Computed values

Within LDA, rhombohedral Al₃BaH₃Si₃Sr₂ in R3 (remark: doubtful) is found to have a mean high-frequency relative permittivity of 14.88 and a directionally averaged long-wavelength refractive index of 3.858.
Within r2SCAN+U, Fe2PoO5 in P4/mmm is found to have an enthalpy of formation of -1.4 eV/atom.
tetragonal AlPd₅Sm in P4/mmm was studied in PBE (remark: 4f moments left out), where its magnetic moment equals 0.0 Bohr magnetons per atom.
Within PBE, orthorhombic tin in Imma (-1.5% biaxial strain in the (001) plane) (remark: doubtful) is found to have an energy relative to the unstrained structure of 4.423 meV per atom.